Calculated properties

Compound & Space group & Theory & Result \\
\hline
Sc3YGe2 & P4/nmm, no. 129 & DFT (r2SCAN) & conventional cell volume (12 atoms) 264.5 Å³ \\
TlGaO2 & R32 & DFT (r2SCAN) & conventional cell volume (hexagonal axes, 24 atoms) 375.1 Å³ \\
Hf3Y2La2O12 & P-1, no. 2 & hybrid DFT (HSE06) & conventional cell volume 264.9 Å³; number of formula units Z 1 \\
Ag2ZrHf & P4mm, no. 99 & LAK & conventional cell volume 83.61 Å³; number of formula units Z 1; volume per atom 20.90 Å³ \\
wurtzite-stannite CdCu2GeS4 & - & DFT (r2SCAN) & conventional cell volume (16 atoms) 316.6 Å³ \\
Ga3AlNi4Y8 & I4/mmm, no. 139 & SevenNet-l3i5 (machine-learned potential) & conventional cell volume (32 atoms) 683.1 Å³ \\
Ga2Fe5Si & P4/mmm, no. 123 & DFT (r2SCAN) & conventional cell volume 96.80 Å³; number of atoms in the cell 8 \\
brownmillerite Co2Sr2O5 & Ima2, no. 46 & r2SCAN0 & conventional cell volume (Z = 4) 471.6 Å³ \\
beta-quartz GeO2 & - & DFT (r2SCAN) & conventional cell volume 147.8 Å³; number of formula units Z 3 \\
InAcTe & P4/nmm, no. 129 & DFT-PBEsol & conventional cell volume 194.3 Å³; number of atoms in the cell 6; volume per atom 32.38 Å³ \\
Mn2Bi2Te5 & P-3m1, no. 164 & r2SCAN+rVV10 & conventional cell volume (Z = 1) 272.5 Å³; volume per atom 30.28 Å³ \\
Li3Mn2NiP3 & P4/nmm & DFT (r2SCAN) & conventional cell volume (Z = 2) 277.6 Å³ \\
Ni2LuSi & P63/mmc, no. 194 & DFT (r2SCAN) & conventional cell volume (Z = 2) 118.0 Å³; volume per atom 14.75 Å³ \\
AgPdRb2F6 & Fm-3m, no. 225 & DFT-PBEsol & conventional cell volume (Z = 4) 645.3 Å³ \\
GaMg2Lu3Ge2O12 & I41/acd, no. 142 & DFT (r2SCAN) & conventional cell volume 1816 Å³; number of formula units Z 8 \\
VWC & P-3m1, no. 164 & hybrid DFT (HSE06) & conventional cell volume 68.78 Å³; number of atoms in the cell 6 \\
Ag2SrS2 & P-3m1, no. 164 & DFT-PBEsol & conventional cell volume 106.3 Å³; number of atoms in the cell 5 \\
WGeSi & I4mm, no. 107 & SevenNet-l3i5 (machine-learned potential) & conventional cell volume 86.98 Å³; number of atoms in the cell 6; volume per atom 14.50 Å³ \\
Ag2ZnSiS2Te2 & Fmm2 & DFT (r2SCAN) & conventional cell volume 805.1 Å³; number of formula units Z 4 \\
Ag5Pt4 & I4/mmm, no. 139 & DFT (r2SCAN) & conventional cell volume (Z = 2) 292.9 Å³ \\
TlSbO3 & R-3, no. 148 & rev-vdW-DF2 & conventional cell volume (hexagonal axes) 542.7 Å³; number of atoms in the cell 30 \\
Al2Ga2AsSb3 & P3m1, no. 156 & vdW-DF3-opt2 & conventional cell volume 223.1 Å³; number of formula units Z 1; volume per atom 27.89 Å³ \\
ZrMgO3 & P4mm, no. 99 & MACE-MPA-0 (machine-learned potential) & conventional cell volume (Z = 1) 74.69 Å³ \\
CuWTa2 & Fm-3m, no. 225 & DFT (r2SCAN) & conventional cell volume 257.4 Å³; number of formula units Z 4 \\